Simulation summary

crystal, space group, case, theory, remark, result
Ce2NpO6, "P-3m1, trigonal", -, r²SCAN, -, formation energy -3.71 eV per atom
"NiSi(001) film on Si(001) substrate, Y on the Ni site at the interface", -, incorporated dose: 1.12x10^14 at/cm2, r²SCAN, another sort of site lies lower; the contact is strongly strained; an idealized interface; this method failed its lab check, "energy relative to the main interface site (in place of Si, in the interior of Si) 4.36 eV; energy relative to the main interface site (in place of Ni, in the interface) 0.00 eV; energy relative to the main interface site (in place of Si, in the second atomic layer of NiSi) 0.13 eV; energy relative to the main interface site (in place of Ni, in the fourth atomic layer of NiSi) 0.33 eV; energy relative to the main interface site (in place of Ni, in the interior of NiSi) 3.10 eV; energy relative to the main interface site (in place of Si, in the interior of NiSi) 2.73 eV"
Ni9Ge2As, "P4/mmm, tetragonal", -, r²SCAN, -, width of hyperbolic range 0.00 eV; mean interband ε2 from 800 to 2500 nm 49
Ba2Sc3Sn4, P21/c, -, r²SCAN, -, net magnetic moment 0.10 μB per atom
TlCoFe2Br8, "P1, triclinic", -, r2SCAN+U+rVV10 shifted to the HSE06 gap, -, calculated onset above band gap 0.24 eV; onset of direct absorption at 10 per μm 2.65 eV; direct absorption at 589 nm 0.32 per μm; efficiency of an ideal solar cell 0.5 μm thick by direct absorption 17.8 %
Cu3Au-type HfRh3, -, -, r²SCAN, -, highest mode slope 2.3 cm-1/GPa; highest mode Gruneisen parameter 2.66; least Gruneisen parameter of modes from 50 cm-1 2.19; bulk modulus 239 GPa
C7H7FN2S, P-1, at 2 GPa, HSE06+D3, -, calculated band gap 4.21 eV
Ta2RuPt, "I4/mmm, tetragonal", "Mo_{Ru} defect, on 1 of 8 sublattice sites", PET-OMat-S (machine-learned potential), -, substitution energy 1.01 eV
D019 Ni3Sn, -, "+2.4% strain along the [1-100] axis, no transverse cell relaxation", MACE-MPA-0 (machine-learned potential), without LO-TO splitting, highest zone-center phonon frequency 228 cm⁻¹
F-43m ZnTe(110) on Pm-3m CsCl(110), -, -, r2SCAN+rVV10 with HSE06 band edges, -, valence offset (film less substrate) 1.41 eV; conduction offset (film less substrate) -3.14 eV
Ba(O2)5, "P4/mmm, tetragonal", -, r2SCAN+rVV10, -, mean Bader basin volume (Ba) 25.3 Å³; mean Bader basin volume (O) 14.7 Å³
Co6RhPd, "Fm-3m, cubic", -, r²SCAN, -, bulk modulus 201 GPa
Ba2Pt3AgGa4, "P-4m2, tetragonal", -, r²SCAN, -, mean Bader basin volume (Ba) 24.4 Å³; mean Bader basin volume (Pt) 26.8 Å³; mean Bader basin volume (Ag) 20.9 Å³; mean Bader basin volume (Ga) 16.1 Å³
TlTiSbO6, P312, -, r²SCAN, -, mean Bader charge (Tl) 1.77 e; mean Bader charge (Ti) 2.36 e; mean Bader charge (Sb) 3.07 e; mean Bader charge (O) -1.20 e
Zr2WSi2, P4/mbm, "(100) surface, 13.3 Å film", MS-PBEl, -, work function 3.77 eV
BeMnF6, Imm2, -, r2SCAN+U, -, largest atomic moment 2.39 μB; magnetisation 0.00 T; lead of parallel spins over the best other order -1 meV per magnetic atom
scheelite-type LaAsO4, -, (001)-oriented surface, r2SCAN+rVV10, -, surface semilocal electron affinity 2.50 eV; surface semilocal ionisation energy 7.46 eV
BaBiAsO6, "P312, trigonal", -, r²SCAN, -, shear modulus 40.1 GPa; Young's modulus 106 GPa; Poisson ratio 0.31; density 6.15 g/cm³; hydrostatic bulk modulus 88.2 GPa; universal anisotropy index 1.2
K3LiPa3Se8, "R-3m, rhombohedral", -, r2SCAN+rVV10, -, energy above hull 59 meV/atom; cohesive energy 4.68 eV/atom; density 5.20 g/cm³; formation energy with spin-orbit coupling -1.571 eV/atom
CoPtNiSi3, "Pmm2, orthorhombic", "(100) biaxial strain, ε = -0.5%", r²SCAN, -, volume 13.5 Å³ per atom
PdHCl5, "Cm, monoclinic", -, r2SCAN+rVV10, -, formation energy -0.53 eV per atom
Eu(CH3ON)2(HCO2)3, "C2, monoclinic", -, r²SCAN, -, mean phonon frequency (N) 637 cm-1; mean phonon frequency (H) 1662 cm-1; mean phonon frequency (Eu) 131 cm-1; mean phonon frequency (C) 899 cm-1; mean phonon frequency (O) 459 cm-1
LiAuI2, "R-3m, rhombohedral", -, r2SCAN+rVV10, -, nearest neighbours (Au–I) 2.56 Å; nearest neighbours (Li–I) 2.93 Å
post-aragonite BaCO3, -, Cu_{i} defect, r2SCAN with HSE06 band edges, further charges may be stable, zero phonon line (hole capture at charge -1) 4.10 eV; relaxation energy (hole capture at charge -1) 1.60 eV; mean phonon energy (hole capture at charge -1) 72 meV; classical barrier to nonradiative capture (hole capture at charge -1) 0.97 eV; emission peak if radiative (hole capture at charge -1) 2.50 eV; emission width at 300 K (hole capture at charge -1) 0.85 eV
LaRhAu2, C2/c, -, r²SCAN, -, states at Fermi level with spin-orbit coupling 0.35 per eV per atom
MgNi2O4, "I4_1/amd, tetragonal", -, r2SCAN+U, -, formation energy -1.56 eV per atom
K2NpGeSe4, P2/m, -, r2SCAN+rVV10, -, distance to the next valence band of its spin 0.20 eV
Ruddlesden–Popper Ba3Zr2O7, -, -, r2SCAN with spin–orbit coupling, -, r2SCAN gap with the coupling 3.72 eV
YMg(100) (Pm-3m)/GeO2(100) (P4_2/mnm) stack, -, -, r2SCAN+rVV10 with HSE06 band edges, this method failed a lab check: a barrier's change between two metals on one substrate, electron barrier -0.425 eV; hole barrier 4.17 eV
NbWTi2Si4, "Pmm2, orthorhombic", -, PET-MAD-S 1.6 (machine-learned potential), -, volume 15.1 Å³ per atom
Y2C3(100) (I-43d)/Cu2ZnGeTe4(001) (I-4) stack, -, -, r2SCAN+rVV10 with HSE06 band edges, this method failed a lab check: a barrier's change between two metals on one substrate, electron barrier -0.04 eV; hole barrier 0.43 eV
Cu2MgSiS4, Pmn21, Mg vacancy, r2SCAN with HSE06 band edges, further charges may be stable, unpaired electrons (charge -1) 1; unpaired electrons (charge -2) 0.00